DFT results

According to PET-MAD-S 1.6 (machine-learned potential), Hf6Ta2Si2GeC [C2] has a unit cell volume (24 atoms) of 408.4 Å³.

According to SevenNet-l3i5 (machine-learned potential), FePd [Fddd, #70] has a unit cell volume (Z = 8) of 220.6 Å³.

At the r²SCAN level, Ca$_3$Al$_3$SbSi$_2$O$_{14}$ [P321, #150] shows a unit cell volume (Z = 1) of 273.9 Å³ and a volume per atom of 11.91 Å³.

At the r2SCAN+U level, NiScRhO5 [Pbam] shows a unit cell volume of 332.5 Å³, a number of formula units Z of 4 and a volume per atom of 10.39 Å³.

At the LDA level, Be$_2$AsN$_3$ [Cmc2$_1$, #36] shows a unit cell volume (24 atoms) of 202.5 Å³.

At the r2SCAN+rVV10 level, KNaSe [Pnma] shows a unit cell volume of 327.4 Å³ and a number of atoms in the cell of 12.

At the r²SCAN level, La2Rh5Te3 [P-4m2] shows a unit cell volume (Z = 1) of 210.7 Å³.

According to MS-B86bl, cubic ReO$_3$ [Pm$\bar{3}$m, #221] has a unit cell volume (4 atoms) of 54.09 Å³ and a volume per atom of 13.52 Å³.

At the r²SCAN level, ScCrRh$_2$ [P4/mmm, #123] shows a unit cell volume of 60.72 Å³ and a number of formula units Z of 1.

At the GGA-PBEsol level, LaScO$_3$ [P3m1, #156] shows a unit cell volume of 67.80 Å³ and a number of atoms in the cell of 5.

At the revTPSS level, TaN [Pm, #6] shows a unit cell volume of 265.2 Å³ and a number of atoms in the cell of 24.

At the r²SCAN level, Ir3Al [I4/mcm] shows a unit cell volume (16 atoms) of 225.3 Å³ and a volume per atom of 14.08 Å³.

At the GGA-PBEsol level, scheelite-type PbWO$_4$ shows a unit cell volume (Z = 4) of 355.6 Å³.

At the r²SCAN level, LiCdCl$_3$ [Pm$\bar{3}$m, #221] shows a unit cell volume of 136.8 Å³ and a number of atoms in the cell of 5.

At the GFN1-xTB (tight binding) level, InB$_4$N$_3$P$_2$ [Cm, #8] shows a unit cell volume of 203.7 Å³ and a number of formula units Z of 2.

According to SevenNet-l3i5 (machine-learned potential), GaAl$_2$N$_2$P [Cm, #8] has a unit cell volume (12 atoms) of 163.7 Å³.

According to r2SCAN+U, ScWO$_4$ [P2$_1$/c, #14] has a unit cell volume of 140.9 Å³ and a number of atoms in the cell of 12.

At the r2SCAN+U+rVV10 level, LiMnI$_3$ [R$\bar{3}$, #148] shows a unit cell volume (hexagonal axes, Z = 6) of 931.5 Å³.

According to HISS+SOC, W$_2$Nb [Cmcm, #63] has a unit cell volume (Z = 4) of 196.3 Å³ and a volume per atom of 16.36 Å³.

At the r²SCAN level, Rb$_2$Cd$_3$O$_4$ [C2/c, #15] shows a unit cell volume (36 atoms) of 677.5 Å³.

At the GGA-PBEsol level, ZrCO$_4$ [I4$_1$/amd, #141] shows a unit cell volume of 224.1 Å³ and a number of atoms in the cell of 24.

At the r²SCAN level, WC [F$\bar{4}$3m, #216] shows a unit cell volume (8 atoms) of 102.9 Å³.

At the r²SCAN level, Ti$_2$TaCo$_6$Ge$_3$ [I4/mmm, #139] shows a unit cell volume of 300.0 Å³ and a number of formula units Z of 2.

According to GGA-PBEsol, Ca$_2$WO$_5$ [C2, #5] has a unit cell volume of 236.9 Å³ and a number of formula units Z of 2.